Simulation summary

Q: What does HISS give for RhPdZnAl [P4mm] (at 3 GPa)?
A: The lowest q = 0 optical phonon frequency ν_opt (minus sign if imaginary) is 130.9 1/cm.

Q: What does LDA give for tetragonal BiAsOS₂ [#129]?
A: The E_f is -0.75 eV per atom.

Task: estimate the r2SCAN result for triclinic NpP₂IO₈ [#2].
Answer: P–O nearest-neighbor distance 1.52 angstrom, Np–O nearest-neighbor distance 2.12 angstrom and I–O nearest-neighbor distance 2.14 angstrom

Task: estimate the r²SCAN+rVV10 result for monoclinic ordered Rb₀.₂K₀.₈Cl [#12].
Answer: hull distance 4 meV per atom, atomization energy per atom 3.39 eV per atom and volumetric mass density 2.23 g/cm3

Task: estimate the r2SCAN result for orthorhombic CaMgAg [#62].
Answer: mean atoms-in-molecules (AIM) charge on Ca 1.34 e, mean atoms-in-molecules (AIM) charge on Mg 1.14 e and mean atoms-in-molecules (AIM) charge on Ag -2.48 e

Q: What does r2SCAN give for triclinic Co₄Ga [#2]?
A: The magnetic moment is 1.35 μB per atom.

Task: estimate the r²SCAN+rVV10 result for Hf4AlBi2N2 [P63/mmc].
Answer: volume 18.6 Å³/atom

Task: estimate the r2SCAN result for CsIrHF6 [P1].
Answer: μ_0M 0.078 T

Task: estimate the HSE06+D3 result for Cd2SnS4 [I-42m].
Answer: magnetic moment 0.00 μB per atom

Q: What does r²SCAN+rVV10 with HSE06 band edges give for hexagonal Cr₂AlC(0001) on cubic ZrO₂(111) (remark: this method failed a lab check: a barrier's change between two metals on one substrate)?
A: The n-type barrier height is 1.22 eV and the p-type barrier height is 3.78 eV.

Q: What does r²SCAN+rVV10 with HSE06 band edges give for a nitrogen-for-sulfur substitution in tetragonal ordered Mg₀.₂Cd₀.₈S [#82] (8g position, fractional coordinates 0.1, 0.81, 0.76, growth environment where the defect forms most readily) (remark: further charges may be stable)?
A: The defect formation energy E^f for a mid-gap Fermi level is 2.82 eV.

Task: estimate the r2SCAN result for tetragonal PdAgSn₄ [#123].
Answer: shear modulus G 11.8 GPa, modulus of elasticity 33.6 GPa, ν 0.42, volumetric mass density 7.92 g/cm3, bulk modulus 73.1 GPa and A_U 0.23

Q: What does r2SCAN give for the (001) surface of CaLa5Y6 [C2/m] (ending in CaLa2 over 3 Y)?
A: The WF is 2.70 eV.

Q: What does r2SCAN give for orthorhombic AgZnAl₁₄ [#38]?
A: The EFG tensor eigenvalue V_zz for Ag is -1.52 ×10²¹ V/m², the asymmetry parameter of the electric field gradient at Ag is 0.64, the EFG tensor eigenvalue V_zz for Zn is -1.22 ×10²¹ V/m², the asymmetry parameter of the electric field gradient at Zn is 0.90, the abs(C_Q) for Zn is 3.60 MHz and the highest-frequency Zn NQR line is 0.969 MHz.

Task: estimate the v2-sregTM result for the (11-20) surface of SrZrPI [R3m] (4.0 Å film).
Answer: calculated energy gap 0.00 eV

Q: What does r²SCAN+rVV10 give for tetragonal AgAuAl₂Te₄ [#82]?
A: The m_e* is 0.12 m0.

Q: What does r2SCAN give for monoclinic ordered Mg₀.₅Cd₀.₅O [#8]?
A: The C46 is 13.9 GPa.

Task: estimate the r2SCAN result for tetragonal BaEu₂PdO₅ [#127].
Answer: E_f -2.56 eV per atom

Task: estimate the r2SCAN result for monoclinic Ca₃Sn₂PbS₆ [#12].
Answer: lowest q = 0 optical phonon frequency ν_opt (minus sign if imaginary) -68.25 1/cm

Task: estimate the r2SCAN result for monoclinic NaBS₂O₈ [#13].
Answer: Pugh ratio (K/G) 1.98, P-wave velocity V_P 4.73 km/s, v_t 2.60 km/s, average sound velocity 2.89 km/s, Debye characteristic temperature 369 K and κ_L,min 1.0 W/m-K

Task: estimate the HSE06 with spin–orbit coupling result for CuGa2AsS2 [I-4m2].
Answer: Seebeck coefficient α at 600 K without doping -532 uV/K and Seebeck coefficient α at 900 K without doping -345 uV/K

Q: What does r2SCAN give for cubic Sc₄MgNi [#216]?
A: The d ln μ/d ln V of the magnetic moment μ is 0.81 and the bulk modulus is 66.1 GPa.

Task: estimate the HSE06 with spin–orbit coupling result for the GaSb/In₀.₆₂₅Al₀.₁₈₇₅Ga₀.₁₈₇₅As₀.₄₃₇₅Sb₀.₅₆₂₅ interface grown on GaSb(001).
Answer: CBO (second layer relative to the first layer) -0.356 eV, VBO (first layer relative to the second layer) 0.242 eV, calculated bandgap of the first layer 0.589 eV and calculated bandgap of the second layer 0.475 eV

Q: What does r2SCAN give for a scheelite-type CaSeO₄(101) slab (top layer Ca, then O)?
A: The vertical relaxation of surface calcium (negative towards the centre of the slab) is -0.30 angstrom.